Simulation summary

Formula; Symmetry; Theory; Plasma frequency [eV]; Rms Fermi velocity [×10⁵ m/s]; Resistivity times mean free path [×10⁻¹⁶ Ω m²]; Lowest plasma frequency [eV]; Highest plasma frequency [eV]; Resistivity times mean free path along best axis [×10⁻¹⁶ Ω m²]
BiY₃As; #62; r²SCAN+rVV10; 1.71; 2.10; 38.6; 1.05; 2.24; 24.9
Eu₂Sr₂P₂O; #139; r²SCAN+rVV10; 0.57; 2.10; 353; 0.48; 0.61; 320
SrAu10Bi; Pmmm; r²SCAN; 4.15; 6.61; 20.2; 3.52; 5.05; 14.5
Ga₂V₃HfN₂; #156; r²SCAN; 2.69; 2.51; 18.7; 1.30; 3.16; 14.0
Ni2In-type GaPtMn; -; r²SCAN; 6.64; 9.22; 10.7; 6.54; 6.84; 9.67
KNa11; P6/mmm; r²SCAN; 5.05; 9.09; 18.0; 4.84; 5.43; 15.3
FeRh₂Sb; #139; r²SCAN; 5.20; 5.74; 12.2; 4.57; 6.28; 9.95
Ga₂AuCa₂; #12; r²SCAN; 3.26; 4.00; 20.3; 2.33; 4.11; 13.7
Pd₅Ta; #65; r²SCAN; 3.88; 4.23; 16.2; 2.99; 4.27; 13.6
Al₄MgY; #71; r²SCAN; 4.74; 7.04; 16.0; 4.00; 5.21; 13.9
Ti₂AsTe₆; #12; r²SCAN+rVV10; 2.08; 3.58; 45.1; 1.26; 2.94; 25.2
SnHfMg₂; #123; r²SCAN; 5.07; 7.10; 14.8; 4.58; 5.30; 14.1